DFT results

formula; symmetry; method; result
Li5AlS4; No. 11; DFT-r2SCAN; "DOS effective mass md* of the conduction band 0.61 m_e; effective density of states in the conduction band at 300 K 1.2e+19 cm^-3; energy separation to the next conduction band 0.44 eV; effective mass (holes) 1.0 m_e; density-of-states mass md* for holes 2.0 m_e; hole effective density of states (Nv) at 300 K 7.3e+19 cm^-3"
Fe2Ti3W(PO4)6; No. 1; r2SCAN+U; "DOS effective mass md* of the conduction band 8.9 m_e; effective density of states in the conduction band at 300 K 6.6e+20 cm^-3; energy separation to the next conduction band of the same spin 0.06 eV; energy separation to the opposite-spin conduction band minimum 0.13 eV; density-of-states mass md* for holes 11 m_e; hole effective density of states (Nv) at 300 K 9.1e+20 cm^-3"
CuCdF5; No. 2; DFT-r2SCAN; "DOS effective mass md* of the conduction band 5.6 m_e; effective density of states in the conduction band at 300 K 3.3e+20 cm^-3; energy separation to the next conduction band of the same spin 0.06 eV; effective mass (holes) 2.1 m_e; density-of-states mass md* for holes 4.7 m_e; hole effective density of states (Nv) at 300 K 2.6e+20 cm^-3"
CsTbSnI6; No. 149; r2SCAN+rVV10; "DOS effective mass md* of the conduction band 3.3 m_e; effective density of states in the conduction band at 300 K 1.5e+20 cm^-3; energy separation to the next conduction band 0.16 eV; effective mass (holes) 3.4 m_e; density-of-states mass md* for holes 3.9 m_e; hole effective density of states (Nv) at 300 K 2e+20 cm^-3"
RaMg(CO3)2; R-3m; DFT-r2SCAN; "DOS effective mass md* of the conduction band 1.3 m_e; effective density of states in the conduction band at 300 K 3.7e+19 cm^-3; energy separation to the next conduction band 0.01 eV; effective mass (holes) 2.0 m_e; density-of-states mass md* for holes 2.5 m_e; hole effective density of states (Nv) at 300 K 9.9e+19 cm^-3"
LiThBr5; No. 15; r2SCAN+rVV10; "DOS effective mass md* of the conduction band 25 m_e; effective density of states in the conduction band at 300 K 3.1e+21 cm^-3; energy separation to the next conduction band 0.00 eV; effective mass (holes) 6.2 m_e; density-of-states mass md* for holes 12 m_e; hole effective density of states (Nv) at 300 K 9.9e+20 cm^-3"
SrCa2WO6; No. 148; DFT-r2SCAN; "DOS effective mass md* of the conduction band 3.0 m_e; effective density of states in the conduction band at 300 K 1.3e+20 cm^-3; energy separation to the next conduction band 0.21 eV; effective mass (holes) 3.7 m_e; density-of-states mass md* for holes 8.7 m_e; hole effective density of states (Nv) at 300 K 6.5e+20 cm^-3"
Cs2LiInBi2; No. 72; r2SCAN+rVV10; "DOS effective mass md* of the conduction band 0.63 m_e; effective density of states in the conduction band at 300 K 1.2e+19 cm^-3; energy separation to the next conduction band 0.13 eV; effective mass (holes) 0.51 m_e; density-of-states mass md* for holes 0.65 m_e; hole effective density of states (Nv) at 300 K 1.3e+19 cm^-3"
VO(AsO4); No. 62; DFT-r2SCAN; "DOS effective mass md* of the conduction band 6.5 m_e; effective density of states in the conduction band at 300 K 4.2e+20 cm^-3; energy separation to the next conduction band 0.00 eV; effective mass (holes) 3.8 m_e; density-of-states mass md* for holes 7.4 m_e; hole effective density of states (Nv) at 300 K 5e+20 cm^-3"
Ba2ZnNpO6; No. 225; DFT-r2SCAN; "DOS effective mass md* of the conduction band 30 m_e; effective density of states in the conduction band at 300 K 4.1e+21 cm^-3; energy separation to the next conduction band of the same spin 0.00 eV; density-of-states mass md* for holes 35 m_e; hole effective density of states (Nv) at 300 K 5.1e+21 cm^-3; valence-band separation Ev1 − Ev2 within the VBM spin channel 0.16 eV"
LiSrAlF6; No. 14; DFT-r2SCAN; "DOS effective mass md* of the conduction band 0.58 m_e; effective density of states in the conduction band at 300 K 1.1e+19 cm^-3; energy separation to the next conduction band 1.32 eV; effective mass (holes) 22 m_e; density-of-states mass md* for holes 21 m_e; hole effective density of states (Nv) at 300 K 2.5e+21 cm^-3"
MnScInS3; No. 63; DFT-r2SCAN; "DOS effective mass md* of the conduction band 2.3 m_e; effective density of states in the conduction band at 300 K 9e+19 cm^-3; energy separation to the next conduction band of the same spin 0.00 eV; effective mass (holes) 0.62 m_e; density-of-states mass md* for holes 0.79 m_e; hole effective density of states (Nv) at 300 K 1.7e+19 cm^-3"